First-principles data

r²SCAN predicts that La2C2O (space group C2/c, #15) has a formation enthalpy of -1.38 eV/atom. r2SCAN+U+rVV10 predicts that TlCu(CO3)(OH) (space group P63/m, #176) has an electric field gradient V_zz at Tl of -13.5 ×10²¹ V/m², a η of the EFG at Tl of 0.02, an electric field gradient V_zz at Cu of -15.9 ×10²¹ V/m², a η of the EFG at Cu of 0.10, a Cu quadrupolar coupling constant C_Q (absolute value) of 84.8 MHz and a highest-frequency Cu NQR line of 42.5 MHz.